DFT results

formula & space group & case & method & electron work function [eV] \\
\hline
tetragonal Co3Ti4W & P4/mmm & (110) slab, slab thickness = 8.5 Å & BEEF-vdW & 4.4 \\
SrIr2SnSb & P4/nmm & (100) surface, 8.8 Å film & HSE06 & 3.8 \\
Ti3AlC & Cmcm & (010) surface, ending in half a plane of Al over 2 Ti & r2SCAN & 4.1 \\
cubic LiMg2Ni & Fm-3m & (331) slab, NSP calculation & r2SCAN & 3.5 \\
NiCuIn4 & P4/mmm & (101) surface, 7.1 Å film & PBEsol & 4.2 \\
tetragonal Al2Fe4TaTi & P4/mmm & (111) slab & r2SCAN & 4.2 \\
cubic GaMg2Pt & Fm-3m & (100) slab & r2SCAN & 3.5 \\
tetragonal Hf2NNiZn & P4/nmm & (100) slab, slab thickness = 13.6 Å & HSE06 & 3.7 \\
cubic IrPSr & P213 & (111) slab, terminated by Ir over 3 P & r2SCAN & 4.0 \\
tetragonal ErFe2Ge2 & I4/mmm & (103) slab, terminated by Fe over Ge & r2SCAN & 4.1 \\
Ce4Ni6Al23 & C2/m & (20-1) surface, ending in Al over Al and Al & r2SCAN & 4.3 \\
Ni8Pd & I4/mmm & (211) surface & r2SCAN & 4.5 \\
monoclinic CoPZr2 & P21/m & (012) slab & r2SCAN & 3.8 \\
orthorhombic La3NiPt2Sn2Zn & Amm2 & (110) slab, slab thickness = 7.8 Å & PBEsol & 2.9 \\
tetragonal B4Ru4Y & I41/acd & (101) slab, terminated by Ru over B and YB & r2SCAN & 4.2 \\
rhombohedral Ni9SiTi2 & R-3m & (02-21) slab, NSP calculation & r2SCAN & 4.7 \\
Ir4Ge5 & P-4c2 & (100) surface, ending in half a plane of Ge over Ge and Ge & r2SCAN & 4.9 \\
monoclinic IrRhW & P21/m & (010) slab, slab thickness = 10.8 Å & HSE06 & 5.1 \\
orthorhombic CaSi & Pnma & (001) slab & r2SCAN & 3.1 \\
rhombohedral BiMg3Y4 & R-3m & (11-20) slab, slab thickness = 10.6 Å & PBEsol & 3.7 \\
HfCo2B2 & I4/mmm & (105) surface, no spin & r2SCAN & 4.3 \\
tetragonal LaNi2Si2 & I4/mmm & (103) slab, NSP calculation & r2SCAN & 3.6 \\
rhombohedral Lu6NaPt7 & R-3 & (10-10) slab & r2SCAN & 3.3 \\
orthorhombic Rh4ScSi2 & Pnma & (001) slab & r2SCAN & 4.6 \\